{"compound": "C6H4BF3N2Se", "space_group": "P-1", "method": "r2SCAN+rVV10", "electron density of states mass [m_e]": 5.3, "effective density of conduction states at 300 K [per cm³]": 3e+20, "distance to the next conduction band [eV]": 0.31, "hole mass [m_e]": 5.1, "hole density of states mass [m_e]": 5.4, "effective density of valence states at 300 K [per cm³]": 3.1e+20}
{"compound": "Tl2BiSbTe4", "space_group": "P2/m", "method": "r2SCAN+rVV10", "electron density of states mass [m_e]": 0.13, "effective density of conduction states at 300 K [per cm³]": 1.2e+18, "distance to the next conduction band [eV]": 0.17, "hole mass [m_e]": 0.13, "hole density of states mass [m_e]": 0.12, "effective density of valence states at 300 K [per cm³]": 1e+18}
{"compound": "ZrS2Br12", "space_group": "R-3m", "method": "r2SCAN+rVV10", "electron density of states mass [m_e]": 0.44, "effective density of conduction states at 300 K [per cm³]": 7.2e+18, "distance to the next conduction band [eV]": 0.12, "hole mass [m_e]": 3.1, "hole density of states mass [m_e]": 3.6, "effective density of valence states at 300 K [per cm³]": 1.7e+20}
{"compound": "BaGa4Sb2O12", "space_group": "I4/m", "method": "DFT (r2SCAN)", "electron density of states mass [m_e]": 0.32, "effective density of conduction states at 300 K [per cm³]": 4.6e+18, "distance to the next conduction band [eV]": 1.90, "hole mass [m_e]": 2.9, "hole density of states mass [m_e]": 2.6, "effective density of valence states at 300 K [per cm³]": 1.1e+20}
{"compound": "BaGd2PdO5", "space_group": "P4/mbm", "method": "DFT (r2SCAN)", "electron density of states mass [m_e]": 5.7, "effective density of conduction states at 300 K [per cm³]": 3.4e+20, "distance to the next conduction band of its spin [eV]": 0.02, "hole mass [m_e]": 3.2, "hole density of states mass [m_e]": 5.7, "effective density of valence states at 300 K [per cm³]": 3.4e+20}
{"compound": "Li2CuF6", "space_group": "Pnnm", "method": "DFT (r2SCAN)", "electron density of states mass [m_e]": 17, "effective density of conduction states at 300 K [per cm³]": 1.7e+21, "distance to the next conduction band of its spin [eV]": 0.00, "hole mass [m_e]": 31, "hole density of states mass [m_e]": 21, "effective density of valence states at 300 K [per cm³]": 2.4e+21}
{"compound": "Al3Te3I", "space_group": "Pnma", "method": "r2SCAN+rVV10", "electron density of states mass [m_e]": 0.48, "effective density of conduction states at 300 K [per cm³]": 8.4e+18, "distance to the next conduction band [eV]": 0.00, "hole mass [m_e]": 3.8, "hole density of states mass [m_e]": 5.8, "effective density of valence states at 300 K [per cm³]": 3.5e+20}
{"compound": "KGdW2O8", "space_group": "C2/c", "method": "DFT (r2SCAN)", "electron density of states mass [m_e]": 6.4, "effective density of conduction states at 300 K [per cm³]": 4e+20, "distance to the next conduction band of its spin [eV]": 0.11, "hole mass [m_e]": 6.4, "hole density of states mass [m_e]": 13, "effective density of valence states at 300 K [per cm³]": 1.1e+21}
{"compound": "RbK2AsO4", "space_group": "I-42m", "method": "DFT (r2SCAN)", "electron density of states mass [m_e]": 0.46, "effective density of conduction states at 300 K [per cm³]": 7.8e+18, "distance to the next conduction band [eV]": 3.13, "hole mass [m_e]": 8.3, "hole density of states mass [m_e]": 14, "effective density of valence states at 300 K [per cm³]": 1.3e+21}
{"compound": "UH2Br", "space_group": "R-3m", "method": "r2SCAN+rVV10", "electron density of states mass [m_e]": 4.1, "effective density of conduction states at 300 K [per cm³]": 2.1e+20, "distance to the next conduction band of its spin [eV]": 0.77, "hole mass [m_e]": 1.3, "hole density of states mass [m_e]": 2.1, "effective density of valence states at 300 K [per cm³]": 7.8e+19}
{"compound": "K2Fe(AsO4)2", "space_group": "P-3", "method": "r2SCAN+U", "electron density of states mass [m_e]": 19, "effective density of conduction states at 300 K [per cm³]": 2.1e+21, "distance to the next conduction band of its spin [eV]": 1.70, "hole density of states mass [m_e]": 19, "effective density of valence states at 300 K [per cm³]": 2.1e+21, "distance to the next valence band of its spin [eV]": 0.22}
{"compound": "cubic ZnZrF6", "method": "DFT (r2SCAN)", "electron density of states mass [m_e]": 35, "effective density of conduction states at 300 K [per cm³]": 5.1e+21, "distance to the next conduction band [eV]": 0.00, "hole mass [m_e]": 1.6, "hole density of states mass [m_e]": 14, "effective density of valence states at 300 K [per cm³]": 1.3e+21}
{"compound": "Ba3Sc2TeO9", "space_group": "P63mc", "method": "DFT (r2SCAN)", "electron density of states mass [m_e]": 0.97, "effective density of conduction states at 300 K [per cm³]": 2.4e+19, "distance to the next conduction band [eV]": 0.15, "hole mass [m_e]": 2.4, "hole density of states mass [m_e]": 2.1, "effective density of valence states at 300 K [per cm³]": 7.9e+19}
{"compound": "Li2Ba3Si2", "space_group": "Pbcm", "method": "DFT (r2SCAN)", "electron density of states mass [m_e]": 0.87, "effective density of conduction states at 300 K [per cm³]": 2.1e+19, "distance to the next conduction band [eV]": 0.20, "hole mass [m_e]": 0.99, "hole density of states mass [m_e]": 1.1, "effective density of valence states at 300 K [per cm³]": 2.9e+19}
{"compound": "CuZnP2O7", "space_group": "P-1", "method": "DFT (r2SCAN)", "electron density of states mass [m_e]": 13, "effective density of conduction states at 300 K [per cm³]": 1.2e+21, "distance to the next conduction band of its spin [eV]": 0.00, "hole mass [m_e]": 21, "hole density of states mass [m_e]": 16, "effective density of valence states at 300 K [per cm³]": 1.7e+21}
{"compound": "Ni5(SeO3)4Br2", "space_group": "P-1", "method": "r2SCAN+U", "electron density of states mass [m_e]": 8.0, "effective density of conduction states at 300 K [per cm³]": 5.7e+20, "distance to the next conduction band of its spin [eV]": 0.03, "hole mass [m_e]": 5.1, "hole density of states mass [m_e]": 5.4, "effective density of valence states at 300 K [per cm³]": 3.1e+20}
{"compound": "SrCdGeCl6", "space_group": "P42nm", "method": "r2SCAN+rVV10", "electron density of states mass [m_e]": 3.6, "effective density of conduction states at 300 K [per cm³]": 1.7e+20, "distance to the next conduction band [eV]": 0.32, "hole mass [m_e]": 2.1, "hole density of states mass [m_e]": 11, "effective density of valence states at 300 K [per cm³]": 8.9e+20}
{"compound": "Sn3O4", "space_group": "Pbam", "method": "DFT (r2SCAN)", "electron density of states mass [m_e]": 1.4, "effective density of conduction states at 300 K [per cm³]": 4e+19, "distance to the next conduction band [eV]": 0.00, "hole mass [m_e]": 0.89, "hole density of states mass [m_e]": 1.4, "effective density of valence states at 300 K [per cm³]": 4.4e+19}
{"compound": "LiCaMoF6", "space_group": "P42nm", "method": "r2SCAN+U", "electron density of states mass [m_e]": 1.5, "effective density of conduction states at 300 K [per cm³]": 4.7e+19, "distance to the next conduction band of its spin [eV]": 0.01, "distance to the conduction bottom of the other spin [eV]": 0.14, "hole mass [m_e]": 34, "hole density of states mass [m_e]": 19}
{"compound": "Ge", "space_group": "P42/mnm", "method": "DFT (r2SCAN)", "electron density of states mass [m_e]": 0.46, "effective density of conduction states at 300 K [per cm³]": 7.8e+18, "distance to the next conduction band [eV]": 0.00, "hole mass [m_e]": 0.51, "hole density of states mass [m_e]": 1.8, "effective density of valence states at 300 K [per cm³]": 6e+19, "expt.": "Ge (Fd-3m): hole mass = 0.28 m_e (298 K)"}
{"compound": "C2H12N6O6S2Zn", "space_group": "Fdd2", "method": "r2SCAN+rVV10", "electron density of states mass [m_e]": 1.5, "effective density of conduction states at 300 K [per cm³]": 4.8e+19, "distance to the next conduction band [eV]": 0.04, "hole mass [m_e]": 16, "hole density of states mass [m_e]": 13, "effective density of valence states at 300 K [per cm³]": 1.1e+21}
{"compound": "NaInTe", "space_group": "Cmcm", "method": "r2SCAN+rVV10", "electron density of states mass [m_e]": 0.45, "effective density of conduction states at 300 K [per cm³]": 7.5e+18, "distance to the next conduction band [eV]": 0.55, "hole mass [m_e]": 0.098, "hole density of states mass [m_e]": 0.38, "effective density of valence states at 300 K [per cm³]": 5.9e+18}
{"compound": "SbOF3", "space_group": "P42/mnm", "method": "r2SCAN+rVV10", "electron density of states mass [m_e]": 0.68, "effective density of conduction states at 300 K [per cm³]": 1.4e+19, "distance to the next conduction band [eV]": 0.54, "hole mass [m_e]": 13, "hole density of states mass [m_e]": 21, "effective density of valence states at 300 K [per cm³]": 2.5e+21}
{"compound": "LiCdInF6", "space_group": "P42nm", "method": "DFT (r2SCAN)", "electron density of states mass [m_e]": 0.54, "effective density of conduction states at 300 K [per cm³]": 1e+19, "distance to the next conduction band [eV]": 1.40, "hole mass [m_e]": 2.6, "hole density of states mass [m_e]": 18, "effective density of valence states at 300 K [per cm³]": 1.9e+21}